Computed values

Calculations on BiTeSe<sub>4</sub> [P2/m, No. 10] with optB86b-vdW yield a total spin moment per formula unit of 0.00 μB.
With PBE, we obtain for FeCoB<sub>2</sub> [Pmc2<sub>1</sub>, No. 26] (remark: other calculations of this phase find no net moment) a total spin moment of 1.09 μB/formula unit.
Calculations on AgGeIO6 [P312] with r²SCAN+rVV10 yield a magnetic moment of 0.00 μB/formula unit.
With PBEsol, we obtain for MnZnSe2 [Cm] a magnetic moment of 0.00 μB/formula unit.
Calculations on Nb3Fe [C2/m] with BEEF-vdW (remark: another spin order may be lower) yield a net moment per formula unit of 0.58 μB.
With PBEsol, we obtain for Rh<sub>3</sub>Ni [R-3m, No. 166] (remark: another spin order may be lower) a total magnetic moment per formula unit of 0.66 μB.
Calculations on La2FeHgO6 [R-3] with r2SCAN (remark: another spin order may be lower) yield a net moment per formula unit of 4.0 μB.
With r2SCAN, we obtain for Ag<sub>2</sub>BeF<sub>4</sub> [P-42m, No. 111] a magnetic moment per formula unit of 0.00 μB.
With r2SCAN, we obtain for CsSc<sub>16</sub>N<sub>16</sub> [Cmmm, No. 65] a net moment per formula unit of 0.00 μB.
With rVV10, we obtain for Mn<sub>2</sub>SnS<sub>6</sub> [C2/m, No. 12] (remark: other calculations of this phase find no net moment) a net magnetic moment of 5.96 μB per formula unit.
With PBEsol, we obtain for zincblende MnN a magnetic moment of 0.00 μB per formula unit.
With r²SCAN+rVV10, we obtain for Ag<sub>3</sub>BiS<sub>3</sub> [P-1, No. 2] a net magnetic moment of 0.00 μB per formula unit.